| Compound | Space group | Method | Remark | Result |
|---|---|---|---|---|
| KLaO2 | R-3m | HSEsol | - | unit cell volume (hexagonal axes) 216.7 Å³; number of atoms in the cell 12 |
| N6Pr5U | C2/m | r²SCAN+rVV10 | - | unit cell volume (Z = 2) 403.0 Å³ |
| HfN2Sn3Zr4 | Fmmm | MS-B86bl | - | unit cell volume (Z = 4) 775.9 Å³ |
| AlCCoFe2 | P4/mmm | DFT-r2SCAN | doubtful | unit cell volume (Z = 1) 53.93 Å³ |
| C14H4S12 | P2_1 | r²SCAN+D4 | - | unit cell volume (Z = 2) 959.5 Å³ |
| RbTl2ErBr6 | R3 | r²SCAN+rVV10 | - | unit cell volume (hexagonal axes, Z = 3) 1120 Å³; volume per atom 37.34 Å³ |
| Na3FeO4 | C2/c | r²SCAN+U | - | unit cell volume (32 atoms) 348.2 Å³ |
| PbPdY2 | P2_1/m | PET-OMAD-S (machine-learned potential) | - | unit cell volume (8 atoms) 198.3 Å³ |
| Cd2SSe | R-3m | TPSS | - | unit cell volume (hexagonal axes) 263.3 Å³; number of formula units Z 3 |
| LaLu2F3At6 | Cm | BEEF-vdW | - | unit cell volume 799.6 Å³; number of atoms in the cell 24 |
| In3N2Y7 | I4/mmm | r²SCAN+rVV10 | - | unit cell volume (24 atoms) 574.1 Å³ |
| AgPtCl6 | R-3 | r²SCAN+rVV10 | - | unit cell volume (hexagonal axes) 527.0 Å³; number of formula units Z 3 |